r2SCAN gives Ga3 In3 La1 Y2 (Amm2) a volume of the conventional unit cell (Z = 2) of 430.6 Å³. r2SCAN predicts that Hf5 N1 Si3 (P6₃/mcm) has a cell volume (18 atoms) of 290.7 Å³. PBEsol gives Cu1 Ga1 Hg2 S1 Te3 (P1) a unit cell volume of 223.3 Å³, a number of atoms in the cell of 8 and a volume per atom of 27.91 Å³. PBEsol gives Ge2 Th3 (P4/mbm) a unit-cell volume of 255.4 Å³, a number of atoms in the cell of 10 and a volume per atom of 25.54 Å³. PET-MAD-S 1.6 (machine-learned potential) gives α-niobium(IV) oxide a cell volume V of 1125 Å³ and a number of formula units Z of 32. PBE gives NiSnO₃ (nickel(II) stannate) (R3̄) a volume of the conventional unit cell (hexagonal axes) of 345.0 Å³ and a number of atoms in the cell of 30. HSEsol gives Ge4As7N (R3) a conventional cell volume (hexagonal axes) of 662.7 Å³ and a number of atoms in the cell of 36. r2SCAN gives Pt2MnGa (I4/mmm) a unit-cell volume of 117.1 Å³ and a number of atoms in the cell of 8. r²SCAN+U predicts that Ba1 Mn1 O6 Si2 (P2₁) has a unit cell volume (20 atoms) of 315.2 Å³. r²SCAN+U gives Ba9 Ca3 Fe8 La4 O30 (P1) a unit cell volume of 826.2 Å³, a number of formula units Z of 1 and a volume per atom of 15.30 Å³. MS2 predicts that Cu (copper) (I4/mmm) has a unit cell volume of 22.34 Å³ and a number of atoms in the cell of 2. r²SCAN+rVV10 gives Bi1 Sb2 (P3̄m1) a unit cell volume (Z = 4) of 388.4 Å³. rVV10 predicts that IrSi₃ (iridium trisilicide) (P6₃mc) has a unit-cell volume (8 atoms) of 131.3 Å³ and a volume per atom of 16.41 Å³. SCAN+rVV10 gives C4 Cr1 (P4/mnc) a unit-cell volume (Z = 2) of 95.51 Å³ and a volume per atom of 9.551 Å³. PBEsol gives Br6 Ga1 In1 Mn1 (P312) a volume of the unit cell of 275.1 Å³, a number of formula units Z of 1 and a volume per atom of 30.57 Å³. r2SCAN gives LiIn (Fd-3m) a volume of the unit cell (Z = 8) of 318.2 Å³. r2SCAN predicts that MnPtBe (P-62m) has a unit cell volume of 114.9 Å³ and a number of atoms in the cell of 9. AM05 predicts that AgAlO₂ (silver aluminium oxide) (I4̄2d) has a unit cell volume (Z = 4) of 201.5 Å³. r²SCAN+rVV10 predicts that Cu3 K1 Sr2 Zn1 Zr1 (P3m1) has a unit-cell volume of 238.9 Å³ and a number of atoms in the cell of 8. r²SCAN+rVV10 predicts that corundum-type Mg4Ta2O9 (P-3c1) has a unit cell volume (30 atoms) of 319.5 Å³. PBEsol predicts that Co1 Ru1 V6 (Pm3̄) has a unit cell volume of 101.1 Å³ and a number of atoms in the cell of 8. r²SCAN+rVV10 gives Fe2 I1 Na1 O6 (R3) a volume of the conventional unit cell (hexagonal axes, 30 atoms) of 354.3 Å³. optB86b-vdW gives Ag1 I6 In1 Mg1 (R3) a cell volume (hexagonal axes, Z = 3) of 943.7 Å³. r2SCAN gives Ac1 Ge2 (I4₁/amd) a volume of the conventional unit cell of 314.6 Å³ and a number of atoms in the cell of 12.